Simulation summary

compound  space group  method  modulus of rigidity [GPa]  elastic modulus (E) [GPa]  Poisson's coefficient ν  ρ [g/cm3]  bulk modulus [GPa]  universal elastic anisotropy (A_U)
monoclinic VTaTe3  No. 12  r²SCAN+rVV10  19.0  48.0  0.26  7.92  29.4  9.4